First-principles data

We ran r2SCAN, quasi-harmonic to first order on cubic perovskite strontium chromite and found that its αV/3 at room temperature (r2SCAN) is 11.32 10⁻⁶/K, its mean αL (r²SCAN, 300–1000 K) is 13.2 10⁻⁶/K, its thermodynamic Gruneisen parameter γth at room temperature from the r2SCAN meta-GGA is 2.04 and its r2SCAN thermal pressure coefficient at room temperature is 6.25 MPa/K.

When Ga₂AuTi (P4/mmm, No. 123) is calculated with r2SCAN, quasi-harmonic to first order, the αV/3 at room temperature (r2SCAN) is 14.5 10⁻⁶/K, the mean αL (r²SCAN, 300–1000 K) is 15.1 10⁻⁶/K, the thermodynamic Gruneisen parameter γth at room temperature from the r2SCAN meta-GGA is 2.22 and the r2SCAN thermal pressure coefficient at room temperature is 5.59 MPa/K.